First-principles data

## HfSc2Mn3Ge3 [Amm2, orthorhombic]
HSE12s results
volume of the conventional unit cell (Z = 2): 327.8 Å³

## Ag2ZnSnTe2S2 [Fmm2]
HSEsol results
unit-cell volume: 845.1 Å³
number of atoms in the cell: 32

## CH8AsN3O4 [P21/c, monoclinic]
r2SCAN+D3(BJ) results
unit cell volume: 618.5 Å³
number of formula units Z: 4
volume per atom: 9.095 Å³

## In2AlNP2 [Imm2, orthorhombic]
r2SCAN results
unit cell volume (12 atoms): 237.1 Å³
volume per atom: 19.76 Å³

## PbSn4S5 [C2/m]
PET-MAD-S 1.6 (machine-learned potential) results
cell volume V: 503.3 Å³
number of formula units Z: 2
volume per atom: 25.16 Å³

## Ag3VTe4 [P-43m, cubic]
r2SCAN results
volume of the unit cell: 263.2 Å³
number of formula units Z: 1

## Ir7Ga [Fm-3m, cubic]
r2SCAN+rVV10 results
volume of the conventional unit cell: 449.7 Å³
number of atoms in the cell: 32
volume per atom: 14.05 Å³

## ZnSnSe3 [I-42d]
r2SCAN+rVV10 results
cell volume (40 atoms): 1061 Å³
volume per atom: 26.52 Å³

## YMn2Co3 [P6/mmm, hexagonal]
r2SCAN results
cell volume (6 atoms): 89.64 Å³

## Dy4VMn3B16 [Pm, monoclinic]
r2SCAN results
cell volume V (24 atoms): 232.6 Å³
volume per atom: 9.690 Å³

## cadmium metasilicate [R-3, rhombohedral]
HSE06 results
cell volume V (hexagonal axes, 30 atoms): 311.1 Å³

## zinc-blende GaAs [F-43m]
PBEsol results
volume of the conventional unit cell: 181.6 Å³
number of formula units Z: 4
volume per atom: 22.70 Å³